Calculated properties

DD-RSH-CAM predicts that B at the Si position (B<sub>Si</sub>) in orthorhombic disilicon dinitride oxide (Si<sub>2</sub>ON<sub>2</sub>) (Cmc2<sub>1</sub>) (remark: further charges may be stable) has a zero-phonon line for electron capture in charge state 0 of 5.89 eV, a relaxation energy for electron capture in charge state 0 of 1.23 eV, a mean energy of the phonons coupled to electron capture by a center of charge 0 of 103 meV, a lower bound on the electron–phonon coupling strength (Huang–Rhys S) for electron capture at defect charge 0 of 11.9, a classical activation energy for non-radiative electron capture by a centre of charge 0 of 4.40 eV and a vertical emission energy for radiative electron capture by the 0 state of 4.65 eV.
r2SCAN gives Pd<sub>40</sub>Cu<sub>20</sub>Ni<sub>20</sub>P<sub>20</sub> metallic glass (remark: a learned potential made the glass) a harmonic specific heat at 100 K of 0.209 J/(g K), a harmonic specific heat at 150 K of 0.263 J/(g K), a harmonic specific heat at 200 K of 0.291 J/(g K), a harmonic specific heat at 250 K of 0.306 J/(g K), a harmonic specific heat at 300 K of 0.316 J/(g K) and a harmonic specific heat at 400 K of 0.326 J/(g K).
r²SCAN+U gives orthorhombic CsPuNbO<sub>6</sub> (Imma) an E_above_hull of 82 meV atom⁻¹ and a ρ of 6.09 g/cm^3.
PBEsol + spin-orbit coupling predicts that tetragonal HfTaN (P4/nmm) has a total e–ph coupling constant of 0.51, a percentage of the electron-phonon coupling constant λ from the three lowest branches of 31 %, a SC transition temperature (Tc) of 1.5 K, an anisotropic superconducting transition temperature of 2.7 K, a T<sub>c</sub>^McMillan of 1.8 K and a critical temperature T<sub>c</sub> estimated with the Allen–Dynes equation of 1.8 K.
r²SCAN and r²SCAN+rVV10 gives monoclinic CuH<sub>10</sub>C<sub>10</sub>P<sub>2</sub>O<sub>2</sub>I (C2) a largest linear electro-optic coefficient of 1.69 pm/V, a maximum n³r of 11.6 pm/V and a maximum electro-optic figure of merit n³r/ε (ε along the field) of 2.88 pm/V.
r²SCAN + spin-orbit coupling predicts that conduction-band electrons in tetragonal bismuth copper oxysulfide (BiCuOS) (P4/nmm) (remark: The undoped crystal's own electrons and holes change the coefficient by 10 μV/K or more up to 10¹⁹ per cm³ at 600 K and up to 10¹⁹ at 900 K, and the second set's often at heavier doping and lower temperature too. Those values hang on the gap, and on giving electrons and holes the same relaxation time. r2SCAN usually makes a gap too narrow. HSE06 gives these bands a gap of 0.97 eV) has a thermoelectric power (TEP) at 600 K with doping of 1e+18 per cubic centimetre of -214 uV/K, a thermoelectric power (TEP) at 600 K with doping of 1e+19 per cubic centimetre of -240 uV/K and a thermoelectric power (TEP) at 600 K with doping of 1e+20 per cubic centimetre of -128 uV/K.
r2SCAN predicts that trigonal V<sub>2</sub>W<sub>3</sub>Mo<sub>4</sub> (P-3m1) has an interband ε<sub>2</sub> at 3 eV of 21 and an interband ε<sub>2</sub> at 5 eV of 22.
PET-OMat-S+D3(BJ) (machine-learned potential) gives MgHgZn2Te4 (I-42m) a lowest Γ-point phonon frequency excluding acoustic modes (imaginary reported as negative) of 33.95 cm⁻¹, a Tr(κ<sub>L</sub>)/3 at 300 K of 2.331 W m-1 K-1, a 300 K lattice thermal conductivity (LTC) transverse to the c axis of 2.529 W m-1 K-1, a c-axis lattice thermal conductivity at 300 K of 1.935 W m-1 K-1 and a lattice thermal conductivity (κ<sub>xx</sub> + κ<sub>yy</sub> + κ<sub>zz</sub>)/3 at 300 K with one isotope per element of 2.359 W m-1 K-1.
r²SCAN + spin-orbit coupling predicts that conduction-band electrons in tetragonal TiSnO<sub>4</sub> (I4<sub>1</sub>md) has a thermoelectric power (TEP) at 300 K with doping of 1e+18 per cubic centimetre of -514 uV/K, a thermoelectric power (TEP) at 300 K with doping of 1e+19 per cubic centimetre of -318 uV/K, a thermoelectric power (TEP) at 300 K with doping of 1e+20 per cubic centimetre of -140 uV/K and a thermoelectric power (TEP) at 300 K with doping of 1e+21 per cubic centimetre of -41 uV/K.
r2SCAN gives orthorhombic TiMnFe (Imma) a magnitude of C<sub>Q</sub>(Mn) of 34.5 MHz, a maximum manganese nuclear quadrupole resonance (NQR) frequency of 10.3 MHz, an electric field gradient V<sub>zz</sub> at Fe of -5.30 ×10²¹ V/m² and an electric field gradient asymmetry η at the iron nucleus of 0.16.
r²SCAN with HSE06 band edges gives Ce at the Mg position (Ce<sub>Mg</sub>) in wolframite-type magnesium wolframate (remark: further charges may be stable) a luminescence band width at 300 K for capture of a hole by the defect with charge +1 of 0.61 eV.
r2SCAN gives trigonal BaGeTeO<sub>6</sub> (P-31c) an E_above_hull of 0.0 meV atom⁻¹, an atomization energy per atom of 4.76 eV per atom, a ρ of 5.44 g/cm^3 and an E<sub>form</sub> (SOC) of -1.952 eV per atom.
r²SCAN+U gives the (301) surface of TmCoO3 (Pnma) (no spin) (remark: may be polar) a specific surface energy of 2.10 J/m².
r²SCAN + spin-orbit coupling gives electrons in Mg3HgSe4 (P-43m) a thermoelectric power (TEP) at 900 K with doping of 1e+18 per cubic centimetre of -422 uV/K, a thermoelectric power (TEP) at 900 K with doping of 1e+19 per cubic centimetre of -233 uV/K and a thermoelectric power (TEP) at 900 K with doping of 1e+20 per cubic centimetre of -98 uV/K.
r2SCAN predicts that the (01-12) surface plane of rhombohedral Fe<sub>3</sub>CoSi<sub>4</sub> (R3) (top layer Si, then FeSi and Fe) has a work function Φ of 4.97 eV.
r²SCAN+rVV10 gives cubic CePtSb (F-43m) a N<sub>V</sub> (300 K) of 7e+20 cm⁻³, a ΔE to next VB (same spin) of 1.24 eV and a splitting between the highest spin-up and highest spin-down valence states of 0.38 eV.
r2SCAN predicts that Ba3Ag4Ge4 (Immm) has an average volume of barium atoms by Bader partitioning of 27.6 Å3, an average volume of silver atoms by Bader partitioning of 24.6 Å3 and an average volume of germanium atoms by Bader partitioning of 26.4 Å3.
r2SCAN gives monoclinic Ca<sub>4</sub>PdCu (C2/c) a resistivity × MFP, worst axis of 32.2 ×10⁻¹⁶ Ω m².
r2SCAN gives tetragonal Ti<sub>2</sub>CuIn (P4/mmm) a D(E<sub>F</sub>) of 0.60 per eV per atom.
r²SCAN+rVV10 predicts that Pt(111) on top of NaCl(001) (rock salt type) (remark: this method failed a lab check: a work of adhesion's change between two substrates) has a work of interfacial separation per unit area of 0.54 J/m², a work of adhesion (capped at twice the metal surface energy) of 0.54 J/m² and an equilibrium contact angle of 138 degrees.
PBEsol gives CaRh5In4 (C2/m) a shear modulus of 70 GPa and a modulus of elasticity of 182 GPa.
HSE06 + spin-orbit coupling predicts that the InAs/AlSb<sub>0.5</sub>As<sub>0.5</sub> interface, strained to In<sub>0.6875</sub>Ga<sub>0.3125</sub>As (110) has a conduction band discontinuity ΔE<sub>c</sub> (positive if higher in AlSb0.5As0.5) of 1.048 eV, a valence band discontinuity ΔE<sub>v</sub> (positive if higher in InAs) of 0.154 eV, a computed energy gap of InAs of 0.370 eV and a computed energy gap of AlSb0.5As0.5 of 1.573 eV.
r2SCAN gives tetragonal SrCa<sub>2</sub>AlO (P4/mmm) a magnetic moment per atom of 0.00 μB/atom.
r²SCAN+U predicts that monoclinic SrMn<sub>4</sub>O<sub>8</sub> (C2/m) has a mean on-site force constant Φ<sub>ii</sub> of Sr of 96 N/m, a mean on-site force constant Φ<sub>ii</sub> of Mn of 401 N/m and a mean on-site force constant Φ<sub>ii</sub> of O of 220 N/m.
r2SCAN predicts that tetragonal Eu<sub>2</sub>ZnO<sub>2</sub>BrCl (I4mm) has a volume magnetization μ<sub>0M</sub> of 1.25 T.
r²SCAN+U predicts that orthorhombic La<sub>4</sub>CoO<sub>8</sub> (Cmmm) has a CBM effective mass of 3.30 m0.
r2SCAN gives Ca2AuGe2Si (Fmmm) a Si 3p orbital occupancy per atom of 3.4 and a centroid of the occupied Si 3p PDOS (E<sub>F</sub> = 0) of -3.41 eV.
r²SCAN+U predicts that MgMnSnF6 (P312) (remark: has imaginary modes) has a minimum phonon frequency (negative if imaginary) of -28 cm⁻¹, a phonon cutoff frequency of 506 cm⁻¹ and a highest Γ-point LO phonon wavenumber of 506 cm⁻¹.
r2SCAN predicts that La2AlP3 (C2/c) has an electric field gradient V<sub>zz</sub> at Al of 1.41 ×10²¹ V/m², an electric field gradient asymmetry η at the aluminum nucleus of 0.37, a magnitude of C<sub>Q</sub>(Al) of 5.01 MHz and a maximum aluminum nuclear quadrupole resonance (NQR) frequency of 1.46 MHz.
r2SCAN gives tetragonal Ta<sub>3</sub>Ru (P4/mmm) a D(E<sub>F</sub>) of 0.36 per eV per atom.
r²SCAN+rVV10 predicts that trigonal W<sub>3</sub>MoSe<sub>6</sub>S<sub>2</sub> (P3m1) has an electric field gradient V<sub>zz</sub> at Mo of -6.52 ×10²¹ V/m², an electric field gradient asymmetry η at the molybdenum nucleus of 0.00, a magnitude of C<sub>Q</sub>(Mo) of 3.47 MHz and a maximum molybdenum nuclear quadrupole resonance (NQR) frequency of 1.04 MHz.
HISS gives AlBNP (Pmm2) (-1.2% uniaxial strain along [001]) a computed band gap of 0.00 eV.